According to HSE06+D3, rhombohedral C3I3N3 (R-3c, rhombohedral) (P = 4.5 GPa) has a cell volume per atom of 18.3 Å³ per atom.
According to GW (G0W0@PBEsol), tetragonal Ga7NP6 (I-4m2, tetragonal) has a theoretical min. direct gap of 1.506 eV.
At the DFT (r2SCAN) level, collinsite (Ca2Mg(PO4)2·2H2O) (600 K) shows a κ_ph of 2.3 W/(m·K), a κ_L (isotopically pure) of 2.3 W/(m·K), a polycrystalline lattice thermal conductivity (100 nm grain size) of 2.2 W/(m·K), a lattice thermal diffusivity α_L of 0.69 mm²/s and a volumetric heat capacity at constant volume of 3.35 MJ/(m³ K).
At the r²SCAN+rVV10 level, monoclinic nickel platinum sulfide (Ni2PtS6) (C2/m, monoclinic) (600 K) shows a phonon frequency below which 50% of the heat is carried of 76 cm^-1 and a phonon frequency below which 90% of the heat is carried of 160 cm^-1.
According to PET-OMat-S (machine-learned potential), tetragonal W-Zn-Al compound WZnAl2 (I-4m2, tetragonal) (-1% (001) biaxial strain) has a cell volume per atom of 14.6 Å³ per atom.
At the r²SCAN with HSE06 band edges level, a Ga_i center in cubic ordered Ga0.75Al0.25N (P-43m, cubic) (in the growth environment that most promotes this defect) shows a defect formation energy of the 0 charge state for E_F at the valence band edge of 10.04 eV and a defect formation energy of the -1 charge state for E_F at the valence band edge of 13.39 eV.
At the r²SCAN+U level, Ca4CrTiV2O12 (P-1) shows a shear modulus G of 108 GPa and a modulus of elasticity in tension of 271 GPa.
At the r²SCAN + spin-orbit coupling level, cubic Fe-Co-Ir-Al compound FeCoIrAl (F-43m, cubic) shows an orbital moment μ_L of Fe for spins parallel to the a axis of 0.070 μB, an orbital moment μ_L of Co for spins parallel to the a axis of 0.020 μB and an orbital moment μ_L of Ir for spins parallel to the a axis of 0.032 μB.
At the hybrid DFT (HSE06) level, trigonal rubidium gadolinium vanadium oxide (Rb3GdV2O8) (P-3m1, trigonal) shows a theoretical band gap of 4.94 eV.
According to DFT (r2SCAN), monoclinic K3CaHP2O8 (C2/m, monoclinic) has an E_above_hull of 0.0 meV per atom, an atomization energy per atom of 4.98 eV atom⁻¹ and a calculated density of 2.77 g/cm3.
At the DFT (r2SCAN) level, monoclinic sodium mercury selenide (NaHgSe) (C2/m, monoclinic) (+1% [001] uniaxial strain) shows a directionally averaged hole effective mass (harmonic mean) of 0.526 m_0.
According to hybrid DFT (HSE06), the (110) surface of AgCoPtO4 (Imma) (ending in half a plane of Ag over O, from the bulk band edges) has a surface electron affinity χ of 3.63 eV.
At the DFT (r2SCAN) level, Sc5Ga6Al (Immm) shows a cell volume per atom of 18.2 Å³ per atom.
According to r²SCAN+rVV10 and r²SCAN, tetragonal AgAlSiSe4 (I-4, tetragonal) has an average longitudinal optical (LO) phonon energy of 31 meV.
According to DFT (r2SCAN), monoclinic Li2In(HPO4)(PO4) (P21, monoclinic) has an electron effective mass of 0.61 m_0.
According to DFT (r2SCAN), tetragonal Rh-Ni-Cu compound RhNiCu2 (100) (I-4m2, tetragonal) (3.6 Å slab) has a net magnetization of 0.37 Bohr magnetons per atom.